Within PBEsol+DMFT, AuPdZr2 (P4/mmm) is found to have a long-time d-shell moment in the paramagnet (maximum over sites) of 0.000 Bohr magnetons and a largest instantaneous d-shell magnetic moment of 0.763 Bohr magnetons. Within PBEsol+DMFT, C40 chromium disilicide is found to have a long-time d-shell moment in the paramagnet (maximum over sites) of 0.000 Bohr magnetons and a largest instantaneous d-shell magnetic moment of 1.808 Bohr magnetons. Within PBEsol+DMFT, Pt2MoSi3 (Pmc2_1) is found to have a long-time d-shell moment in the paramagnet (maximum over sites) of 0.080 Bohr magnetons, a largest instantaneous d-shell magnetic moment of 1.679 Bohr magnetons and a quasiparticle mass renormalization of 1.038. Within PBEsol+DMFT, ZnPdTi2 (F-43m) is found to have a long-time d-shell moment in the paramagnet (maximum over sites) of 1.227 Bohr magnetons and a largest instantaneous d-shell magnetic moment of 2.004 Bohr magnetons. NbW3 (Cmcm) was studied in PBEsol+DMFT, where its long-time d-shell moment in the paramagnet (maximum over sites) equals 0.071 Bohr magnetons, its largest instantaneous d-shell magnetic moment equals 1.696 Bohr magnetons and its quasiparticle mass renormalization equals 1.017. Sn substituting for Bi in BiCrS3 (P-1) (1 in 6) was studied in PBEsol+DMFT, where its long-time d-shell moment in the paramagnet (maximum over sites) equals 3.184 Bohr magnetons and its largest instantaneous d-shell magnetic moment equals 3.388 Bohr magnetons. RhTa (P4/mmm) was studied in PBEsol+DMFT, where its long-time d-shell moment in the paramagnet (maximum over sites) equals 0.000 Bohr magnetons, its largest instantaneous d-shell magnetic moment equals 1.251 Bohr magnetons and its quasiparticle mass renormalization equals 1.033. Within PBEsol+DMFT, a rhodium-for-zinc substitution in spinel zinc gallate (Fd-3m) (12.5% Rh) is found to have a long-time d-shell moment in the paramagnet (maximum over sites) of 2.666 Bohr magnetons and a largest instantaneous d-shell magnetic moment of 2.722 Bohr magnetons. Within PBEsol+DMFT, Ca2NbO4 (I4/mmm) (on the lattice of Sr2NbO4) is found to have a long-time d-shell moment in the paramagnet (maximum over sites) of 0.393 Bohr magnetons, a largest instantaneous d-shell magnetic moment of 1.499 Bohr magnetons and a quasiparticle mass renormalization of 1.437. Within PBEsol+DMFT, HfZrNiGa3 (R3m) is found to have a long-time d-shell moment in the paramagnet (maximum over sites) of 0.112 Bohr magnetons, a largest instantaneous d-shell magnetic moment of 1.029 Bohr magnetons and a quasiparticle mass renormalization of 1.101. Co2Pt8ZnCd (I4/mmm) was studied in PBEsol+DMFT, where its long-time d-shell moment in the paramagnet (maximum over sites) equals 1.696 Bohr magnetons, its largest instantaneous d-shell magnetic moment equals 1.984 Bohr magnetons and its quasiparticle mass renormalization equals 3.092. PbCuF6 (R-3) was studied in PBEsol+DMFT, where its long-time d-shell moment in the paramagnet (maximum over sites) equals 0.943 Bohr magnetons and its largest instantaneous d-shell magnetic moment equals 0.983 Bohr magnetons.